formula & space group & method & valence-band spin splitting [meV] & linear-in-k valence-band spin-splitting parameter [eV Å] & spin-splitting energy ΔE (CB) [meV] & conduction-band spin-splitting coefficient α [eV Å] \\
\hline
Sr3ScIrO6 & R-3c & r2SCAN+SOC & 0.00 & 0.00 & 0.00 & 0.00 \\